First-principles data

DFT-r2SCAN run on CuAl intermetallic (No. 51), (100) facet, CuAl-terminated, with CuAl beneath finished: mean tensile surface stress (τ_11 + τ_22)/2 = 3.2 N/m
DFT-r2SCAN run on PrNi (Cmcm), (001) surface, ending in PrNi over PrNi finished: mean tensile surface stress (τ_11 + τ_22)/2 = 0.8 N/m
DFT-r2SCAN run on HgF2 (mercury fluoride) (No. 225), (110) facet, terminated by half a plane of HgF2, with HgF2 beneath finished: mean tensile surface stress (τ_11 + τ_22)/2 = 1.1 N/m
DFT-r2SCAN run on (100) As3LaSi surface (No. 33), terminated by 2 As, with Si beneath finished: mean tensile surface stress (τ_11 + τ_22)/2 = 0.7 N/m
DFT-r2SCAN run on BiAuOTe (P4/nmm), (102) surface, ending in AuO over Te finished: mean tensile surface stress (τ_11 + τ_22)/2 = 0.1 N/m
DFT-r2SCAN run on LaPdSnGe (lanthanum palladium tin germanide) (No. 63), (010) facet, Sn-terminated, with La beneath finished: mean tensile surface stress (τ_11 + τ_22)/2 = 1.3 N/m
DFT-r2SCAN run on (010) As2SSc6 surface (No. 12), As2SSc6-terminated, with As2SSc6 beneath finished: mean tensile surface stress (τ_11 + τ_22)/2 = 1.3 N/m
DFT-r2SCAN run on (10-11) 9R Cu surface, Cu-terminated, with Cu and Cu beneath finished: mean tensile surface stress (τ_11 + τ_22)/2 = 1.3 N/m
DFT-r2SCAN run on FeIr3 intermetallic (No. 221), (110) facet, terminated by half a plane of Ir, with FeIr beneath finished: mean tensile surface stress (τ_11 + τ_22)/2 = 2.1 N/m
DFT-r2SCAN run on IrSn4 (Ccce), (001) surface, ending in 2 Sn over Ir finished: mean tensile surface stress (τ_11 + τ_22)/2 = -0.2 N/m
DFT-r2SCAN run on FeTi4S8 (iron titanium sulfide) (No. 12), (11-1) facet, terminated by 2 S, with 2 Ti beneath finished: mean tensile surface stress (τ_11 + τ_22)/2 = 0.4 N/m
r²SCAN+rVV10 run on ZrI3 (zirconium iodide) (No. 193), (21-30) facet, terminated by 0.5 I (out of ZrI), with half a plane of I, half a plane of I, ZrI0.5 (out of ZrI) and I beneath finished: mean tensile surface stress (τ_11 + τ_22)/2 = -0.1 N/m
DFT-r2SCAN run on BaPtGa intermetallic (No. 198), (110) facet, Ba-terminated, with BaPtGa beneath finished: mean tensile surface stress (τ_11 + τ_22)/2 = 0.1 N/m
DFT-r2SCAN run on Hf5Si4 (hafnium silicide) (No. 92), (110) facet, terminated by half a plane of Hf, with 2 Si beneath finished: mean tensile surface stress (τ_11 + τ_22)/2 = 1.8 N/m
DFT-r2SCAN run on HfNb2C3 (hafnium niobium carbide) (No. 164), (10-11) facet, terminated by half a plane of C, with Nb, C and Hf beneath finished: mean tensile surface stress (τ_11 + τ_22)/2 = 1.4 N/m
DFT-r2SCAN run on Ba4Sc3O10 (I4/mmm), (001) surface, ending in O over Ba finished: mean tensile surface stress (τ_11 + τ_22)/2 = 1.1 N/m